Simulation summary

Q: What does r2SCAN give for ZrAlSi (space group Cmcm, orthorhombic)?
A: The unit cell volume (12 atoms) is 202.7 Å³ and the volume per atom is 16.89 Å³.

Q: What does r2SCAN+rVV10 give for KAu (space group Fm-3m, cubic)?
A: The unit cell volume is 282.7 Å³, the number of atoms in the cell is 8 and the volume per atom is 35.34 Å³.

Task: estimate the r2SCAN result for Be2Zn2TeS3 (space group Pm, monoclinic).
Answer: unit cell volume (8 atoms) 150.9 Å³

Q: What does HSE06 give for SrPtP2 (space group P2/m, monoclinic)?
A: The unit cell volume is 86.81 Å³ and the number of atoms in the cell is 4.

Q: What does PBEsol give for NiAg3In8 (space group C2, monoclinic)?
A: The unit cell volume is 498.3 Å³ and the number of atoms in the cell is 24.

Task: estimate the r2SCAN+rVV10 result for Ge2ClF3 (space group P-3m1, trigonal).
Answer: unit cell volume 104.3 Å³ and number of atoms in the cell 6

Task: estimate the PBEsol result for ZnTiF6 (space group P-31c, trigonal).
Answer: unit cell volume (Z = 2) 201.1 Å³

Task: estimate the r2SCAN+rVV10 result for AlCrO4F (space group C2/c, monoclinic).
Answer: unit cell volume (28 atoms) 330.4 Å³

Task: estimate the PBEsol result for Sb (space group I4/mmm, tetragonal) (remark: doubtful: it relaxed to a cell whose proportions differ from the given one's by over 8%).
Answer: unit cell volume (2 atoms) 52.85 Å³

Q: What does optB88-vdW give for ordered Si0.75Ge0.25O2 (space group C2, monoclinic)?
A: The unit cell volume is 312.1 Å³, the number of atoms in the cell is 24 and the volume per atom is 13.00 Å³.

Q: What does PBE+D3(BJ) give for Pt4SSe4Te3 (space group Cm, monoclinic)?
A: The unit cell volume is 509.9 Å³, the number of formula units Z is 2 and the volume per atom is 21.25 Å³.

Q: What does SCAN give for Mg6CdIn (space group P-6m2, hexagonal)?
A: The unit cell volume (Z = 1) is 171.4 Å³ and the volume per atom is 21.42 Å³.